bismuth selenide (C2/m) was studied in r2SCAN + spin-orbit coupling (remark: The undoped crystal's own electrons and holes change the coefficient by 10 μV/K or more up to 10¹⁹ per cm³ at 600 K and up to 10²⁰ at 900 K, and the second set's often at heavier doping and lower temperature too. Those values, of which some even have their sign reversed, hang on the gap, and on giving electrons and holes the same relaxation time. r2SCAN usually makes a gap too narrow. HSE06 gives these bands a gap of 0.57 eV), where its undoped Seebeck coefficient (300 K) equals -343 μV/K, its undoped Seebeck coefficient (600 K) equals -170 μV/K and its undoped Seebeck coefficient (900 K) equals -112 μV/K.

GaInTe3 (Cc) was studied in HSE06 + spin-orbit coupling, where its undoped Seebeck coefficient (600 K) equals -121 μV/K and its undoped Seebeck coefficient (900 K) equals -156 μV/K.